Simulation summary

| Compound | Space group | Case | Method | Remark | Result |
|---|---|---|---|---|---|
| Ag3NiCo2 | P3m1 | +2% biaxial (0001) strain at constant perpendicular cell length | PBEsol+DMFT | - | largest local d moment surviving at long times in the paramagnet 1.736 Bohr magnetons; largest instantaneous d-shell magnetic moment 1.906 Bohr magnetons |
| AlGa2P3 | Cm | Cm atomic arrangement with 50% mixed pairs | r2SCAN meta-GGA | - | atomic volume 20.3 Å³ per atom |
| HgNaKS2 | Cmme | - | r2SCAN+rVV10 | - | energy above the hull (EAH) 30 meV/atom; E_coh per atom 2.72 eV/atom; density ρ 4.06 g cm⁻³; heat of formation with spin-orbit effects included -0.942 eV/atom |
| TiLa3Sb5 | P6_3/mcm | (0001) surface plane, outermost layer La3Sb3, subsurface TiSb2 | r2SCAN+rVV10 | - | vacuum work function 3.53 eV |
| SnBiSbO6 | P312 | Sb monovacancy, growth conditions most conducive to defect formation | r2SCAN with HSE06 band edges | further charges may be stable | energy of formation for net charge 0 with the electron chemical potential at the VBM 7.95 eV; energy of formation for net charge -1 with the electron chemical potential at the VBM 8.70 eV; energy of formation for net charge -2 with the electron chemical potential at the VBM 9.70 eV; energy of formation for net charge -3 with the electron chemical potential at the VBM 10.83 eV; energy of formation for net charge -5 with the electron chemical potential at the VBM 13.63 eV |
| La2O2(SO4) | C2/c | - | HSE06 hybrid DFT | - | high-frequency relative permittivity 3.39; index of refraction (n) 1.84; birefringence 0.065; reflectivity below the band gap 0.088; high-frequency polarizability α_∞ 13.1 Å³ per formula unit |
| Au2PdF8 | P2_1/c | (010) surface plane, outermost layer F, subsurface Au, from the bulk band edges | HSE06 hybrid DFT | - | conduction band minimum below the vacuum level 6.83 eV |
| IrCoY | Imma | - | r2SCAN meta-GGA | - | intraband plasma frequency 3.62 eV; √⟨v_F²⟩ 3.82 ×10⁵ m/s; ρ·λ 16.2 ×10⁻¹⁶ Ω m²; minimum plasma frequency 3.47 eV; ω_p,max 3.70 eV; resistivity–mean free path product along the best axis 16.1 ×10⁻¹⁶ Ω m² |